Simulation summary

## CoIn₂NpO₈ (No. 12)
r2SCAN+U results
magnitude of the Co spin magnetic moment with spin-orbit coupling: 1.81 Bohr magnetons

## Y₃Co₂Sn₃ (No. 63)
DFT-r2SCAN results
magnitude of the Co spin magnetic moment with spin-orbit coupling: 1.48 Bohr magnetons

## Na₃OsO₄ (No. 13)
DFT-r2SCAN results
magnitude of the Os spin magnetic moment with spin-orbit coupling: 1.19 Bohr magnetons

## Ti₅TaFe₆ (No. 65)
DFT-r2SCAN results
magnitude of the Ti spin magnetic moment with spin-orbit coupling: 0.57 Bohr magnetons
magnitude of the Ta spin magnetic moment with spin-orbit coupling: 0.33 Bohr magnetons
magnitude of the Fe spin magnetic moment with spin-orbit coupling: 1.08 Bohr magnetons
net μ_spin (SOC): 1.33 μB per formula unit

## U2Ir2In (P4/mbm)
DFT-r2SCAN results
magnitude of the U spin magnetic moment with spin-orbit coupling: 1.53 Bohr magnetons

## U₂Ti₃Si₄ (No. 14)
DFT-r2SCAN results
magnitude of the U spin magnetic moment with spin-orbit coupling: 1.76 Bohr magnetons
net μ_spin (SOC): 0.41 μB per formula unit

## Rb2LaNpS4 (P2/m)
r2SCAN+rVV10 results
magnitude of the Np spin magnetic moment with spin-orbit coupling: 3.52 Bohr magnetons

## CmSi₃N₅ (No. 19)
DFT-r2SCAN results
size of the spin moment μ_S per curium atom with spin-orbit interaction included: 6.25 Bohr magnetons

## Na4PtIn3O8 (C2/m)
DFT-r2SCAN results
magnitude of the Pt spin magnetic moment with spin-orbit coupling: 0.46 Bohr magnetons

## Li₄RuSbO₆ (No. 5)
DFT-r2SCAN results
magnitude of the Ru spin magnetic moment with spin-orbit coupling: 0.61 Bohr magnetons

## K₄La₃PuS₈ (No. 166)
r2SCAN+rVV10 results
magnitude of the Pu spin magnetic moment with spin-orbit coupling: 4.57 Bohr magnetons
net μ_spin (SOC): 4.85 μB per formula unit

## RaSrCuO₃ (No. 12)
r2SCAN+U results
magnitude of the Cu spin magnetic moment with spin-orbit coupling: 0.51 Bohr magnetons

## K₃Ta₂MoO₉ (No. 12)
r2SCAN+U results
magnitude of the Mo spin magnetic moment with spin-orbit coupling: 0.49 Bohr magnetons

## CeBi₃S₆ (No. 11)
r2SCAN+rVV10 results
magnitude of the Ce spin magnetic moment with spin-orbit coupling: 0.95 Bohr magnetons

## WMoCo6 (P-6m2)
DFT-r2SCAN results
magnitude of the Co spin magnetic moment with spin-orbit coupling: 1.18 Bohr magnetons

## MnAu₄ (No. 12)
DFT-r2SCAN results
magnitude of the Mn spin magnetic moment with spin-orbit coupling: 4.29 Bohr magnetons
net μ_spin (SOC): 4.43 μB per formula unit